Computed values

r²SCAN run on Ba5Pt5Zn2 (space group C2/m) finished: distance to the convex hull = 67 meV per atom, cohesion energy = 4.21 eV/atom, density of states at the Fermi energy = 0.24 per eV per atom, γ_band = 6.8 mJ/(mol K²), calculated density = 8.95 g/cm³, formation energy with SOC = -0.697 eV/atom
r²SCAN run on Li6UTi2N6 (space group P-31m, trigonal) finished: distance to the convex hull = 67 meV per atom, cohesion energy = 4.70 eV/atom, density of states at the Fermi energy = 0.15 per eV per atom, γ_band = 5.2 mJ/(mol K²), calculated density = 5.26 g/cm³, formation energy with SOC = -1.180 eV/atom
r²SCAN run on Ni4RhPt7 (space group P-1, triclinic) finished: distance to the convex hull = 37 meV per atom, cohesion energy = 5.40 eV/atom, density of states at the Fermi energy = 0.87 per eV per atom, γ_band = 24.6 mJ/(mol K²), calculated density = 16.99 g/cm³, formation energy with SOC = -0.071 eV/atom
r²SCAN run on Ti2NbIn2 (space group C2/m, monoclinic) finished: distance to the convex hull = 83 meV per atom, cohesion energy = 4.26 eV/atom, density of states at the Fermi energy = 0.73 per eV per atom, γ_band = 8.65 mJ/(mol K²), calculated density = 7.29 g/cm³
r²SCAN run on AgZnGa2 (space group P4/mmm) finished: distance to the convex hull = 132 meV per atom, cohesion energy = 2.40 eV/atom, density of states at the Fermi energy = 0.30 per eV per atom, γ_band = 2.88 mJ/(mol K²), calculated density = 7.84 g/cm³
r²SCAN run on ScV3B8 (space group P6/mmm, hexagonal) finished: distance to the convex hull = 0.0 meV per atom, cohesion energy = 6.46 eV/atom, density of states at the Fermi energy = 0.29 per eV per atom, γ_band = 8.2 mJ/(mol K²), calculated density = 4.77 g/cm³
r²SCAN run on V2B (space group Fddd) finished: distance to the convex hull = 61 meV per atom, cohesion energy = 5.78 eV/atom, density of states at the Fermi energy = 0.53 per eV per atom, γ_band = 3.78 mJ/(mol K²), calculated density = 5.98 g/cm³
r²SCAN run on MgZr2Cu (space group P4mm) finished: distance to the convex hull = 33 meV per atom, cohesion energy = 4.32 eV/atom, density of states at the Fermi energy = 0.48 per eV per atom, γ_band = 4.52 mJ/(mol K²), calculated density = 5.63 g/cm³
r²SCAN run on Zr3FeGa3 (space group C2/m, monoclinic) finished: distance to the convex hull = 67 meV per atom, cohesion energy = 4.88 eV/atom, density of states at the Fermi energy = 0.51 per eV per atom, γ_band = 8.33 mJ/(mol K²), calculated density = 7.05 g/cm³
r²SCAN run on Ca5Pd6Sn6 (space group Im-3m) finished: distance to the convex hull = 22 meV per atom, cohesion energy = 3.99 eV/atom, density of states at the Fermi energy = 0.33 per eV per atom, γ_band = 13.1 mJ/(mol K²), calculated density = 6.62 g/cm³, formation energy with SOC = -0.778 eV/atom
r²SCAN run on Rh2Ti4S9 (space group P-3c1, trigonal) finished: distance to the convex hull = 81 meV per atom, cohesion energy = 4.98 eV/atom, density of states at the Fermi energy = 0.45 per eV per atom, γ_band = 15.9 mJ/(mol K²), calculated density = 4.39 g/cm³
r²SCAN run on Fe5Co2Ni3 (space group C2/m, monoclinic) finished: distance to the convex hull = 67 meV per atom, cohesion energy = 4.76 eV/atom, density of states at the Fermi energy = 0.58 per eV per atom, γ_band = 13.7 mJ/(mol K²), calculated density = 8.35 g/cm³
r²SCAN run on Nb14RhIr (space group Cmmm, orthorhombic) finished: distance to the convex hull = 28 meV per atom, cohesion energy = 6.60 eV/atom, density of states at the Fermi energy = 0.85 per eV per atom, γ_band = 31.8 mJ/(mol K²), calculated density = 9.51 g/cm³, formation energy with SOC = -0.184 eV/atom
r²SCAN run on K2ScUS4 (space group P2/m, monoclinic) finished: distance to the convex hull = 21 meV per atom, cohesion energy = 4.78 eV/atom, γ_band = 2.56 mJ/(mol K²), calculated density = 4.04 g/cm³, formation energy with SOC = -1.893 eV/atom
r²SCAN+rVV10 run on TaTe3 (space group Cmcm, orthorhombic) finished: distance to the convex hull = 15 meV per atom, cohesion energy = 4.29 eV/atom, density of states at the Fermi energy = 0.43 per eV per atom, γ_band = 4.08 mJ/(mol K²), calculated density = 8.71 g/cm³, formation energy with SOC = -0.331 eV/atom
r²SCAN+rVV10 run on La5RhTe4 (space group I4/mmm, tetragonal) finished: distance to the convex hull = 40 meV per atom, cohesion energy = 5.29 eV/atom, density of states at the Fermi energy = 0.56 per eV per atom, γ_band = 13.2 mJ/(mol K²), calculated density = 6.68 g/cm³, formation energy with SOC = -1.584 eV/atom